Computed values

K2ScP2S7 (P-1) / r2SCAN+rVV10 / pressure coefficient of the band gap dE_g/dP 32.8 meV/GPa / computed dE_g/d ln V -0.79 eV / computed change in the smallest direct energy gap per unit volumetric strain -1.01 eV / bulk modulus 24.0 GPa
CaLa3S4 (Cmmm) / r2SCAN / interband contribution to ε2 at 3 eV 1.5 / interband contribution to ε2 at 5 eV 3.7
Sc2WO6 (P42/mnm), F on O's site, site 4f at 0.29 0.29 0, in the growth that favours it most / r2SCAN with HSE06 band edges (remark: further charges may be stable) / defect formation energy at the valence band maximum (q = +1) -2.63 eV / defect formation energy at the valence band maximum (q = 0) 0.56 eV
MgCd2ZnSO3 (Pm), +1.6% [010] uniaxial strain, lateral dimensions fixed / HSE12s / computed Eg^dir 1.959 eV / E_strain 1.789 meV atom⁻¹ / σ_uniaxial (tensile > 0) 2.266 GPa
SrGaGeH (P3m1) / r2SCAN shifted to the HSE06 gap / long-wavelength refractive index 3.50 / high-frequency dielectric constant 12.3 / refractive index at 589 nm 4.29 / long-wavelength birefringence 0.569 / birefringence Δn at 589 nm 0.697 / direct-transition absorption onset at α = 1 × 10⁴ cm⁻¹ 1.37 eV
Ti2Mo2C3 (I4/mmm) / PBEsol (remark: without LO-TO splitting) / highest-frequency Γ mode without LO–TO splitting 758 cm⁻¹
CuZn2Cl6 (C2/c) / r2SCAN+U+rVV10 / Curie point temperature 1.7 K / molecular-field ordering temperature 2.8 K / paramagnetic Curie temperature θp 2.8 K / magnon bandwidth 2.5 meV
Cs3Sm2DySe6 (C2/m) / HSE06 (remark: 4f levels left out) / computed minimum direct energy gap 2.98 eV